Simulation summary

- Cu₂Mg₂O₃ [P2]: r2SCAN volume 10.6 Å³/atom
- EuGe₂Zn₂ [I4/mmm]: r2SCAN interband ε2 (0.5 eV) 31, interband ε2 (0.75 eV) 24, interband ε2 (1 eV) 24, interband ε2 (1.25 eV) 16, interband ε2 (1.5 eV) 17, interband ε2 (2 eV) 23
- CSSc₄Te₂ [P2/m]: r2SCAN states at the Fermi level 0.39 per eV per atom
- Al₅CoMn [P4/mmm]: r2SCAN log moment slope with log volume 0.70, hydrostatic bulk modulus 110 GPa
- Cu₄P₁₀Sn [R3m]: r2SCAN field gradient Vzz (Sn) -11.2 ×10²¹ V/m², field gradient's asymmetry (Sn) 0.00
- Al₃Co₆GaSr₂ [P6̄m2]: PBEsol+DMFT calculated band gap 0.00 eV
- GeMgRh [Pnma]: r2SCAN states at the Fermi level per eV per atom of its element (Rh 4d) 0.48, states at the Fermi level per eV per atom of its element (Ge 4s) 0.047, states at the Fermi level per eV per atom of its element (Ge 4p) 0.46
- F₆HfRb₂ [P4₂/mnm]: HSE06 calculated band gap 8.81 eV
- Al₇N₈Sc [Cm], Vac_{Al} center, 2a site at (0.51, 0, 0.01): HSE06 (remark: further charges may be stable) transition level above valence band (-1/-2) 2.28 eV, transition level below conduction band (-1/-2) 3.10 eV, transition level above valence band (-2/-3) 2.78 eV, transition level below conduction band (-2/-3) 2.60 eV
- Cl₆GaHgPa [P3̄1c]: r2SCAN+rVV10 energy above hull 150 meV/atom, cohesive energy 3.60 eV/atom, density 3.86 g/cm³, formation energy with spin-orbit coupling -1.543 eV/atom
- Pnma YScO3(100) on F-43m SiGe(110): r2SCAN+rVV10 work of separation 1.86 J/m², shortest distance across 1.73 Å, interface dipole -1.74 eV
- 2H-AlCuO₂ [P6₃/mmc], Cu 2p photoelectron line, reference: copper, in space group 225: r2SCAN binding energy from the valence band top 932.42 eV, binding energy shift -0.28 eV, initial state part of the shift -1.29 eV, screening part of the shift 1.01 eV
- LaNi₅O₂₀Sr₉ [Imm2]: r2SCAN (remark: the magnetic order is undecided) net moment 0.05 μB/atom
- Ca₃Ge₂Si₂ [Immm]: r2SCAN permittivity at 633 nm (ε1) 4.2, permittivity at 633 nm (ε2) 6.0
- CdZn2PBr3 [Pm]: r2SCAN lowest optical phonon at the zone centre (negative if imaginary) 38.09 cm⁻¹, mean electronic relative permittivity 4.543, long-wavelength refractive index (mean over directions) 2.131
- AlGaSe₆Zn₃ [R3], Vac_{Al} center: r2SCAN with HSE06 band edges transition level above valence band (-2/-3) 1.73 eV, transition level below conduction band (-2/-3) 0.85 eV